Calculated properties

We ran BEEF-vdW on Pd2AgH2 (space group I4/mmm) (compare: mixture) and found that its DFT formation energy E_form (BEEF-vdW) is 0.022 eV atom⁻¹, its formation energy uncertainty from the BEEF-vdW ensemble is 0.039 eV atom⁻¹, its ensemble uncertainty of the reaction energy for formation from the competing phases is 39 meV atom⁻¹ and its fraction of the ensemble in which it is lower in energy than the mixture of competing phases is 28 %.

When PZr (space group #225) (compare: structure) is calculated with BEEF-vdW, the DFT formation energy E_form (BEEF-vdW) is -1.346 eV atom⁻¹, the formation energy uncertainty from the BEEF-vdW ensemble is 0.180 eV atom⁻¹, the ensemble spread of the energy difference from the lower-energy structure in the trial report is 13 meV atom⁻¹ and the ensemble probability of a negative energy relative to the trial's reported lower-energy structure is 0.0 %.

When AsMnPd (space group #129) (compare: mixture) is calculated with BEEF-vdW, the DFT formation energy E_form (BEEF-vdW) is -0.249 eV atom⁻¹, the formation energy uncertainty from the BEEF-vdW ensemble is 0.157 eV atom⁻¹, the ensemble uncertainty of the reaction energy for formation from the competing phases is 65 meV atom⁻¹ and the fraction of the ensemble in which it is lower in energy than the mixture of competing phases is 23 %.

We ran BEEF-vdW on NaCaAl4 (space group F-43m) (compare: mixture) and found that its DFT formation energy E_form (BEEF-vdW) is -0.111 eV atom⁻¹, its formation energy uncertainty from the BEEF-vdW ensemble is 0.123 eV atom⁻¹, its ensemble uncertainty of the reaction energy for formation from the competing phases is 78 meV atom⁻¹ and its fraction of the ensemble in which it is lower in energy than the mixture of competing phases is 25 %.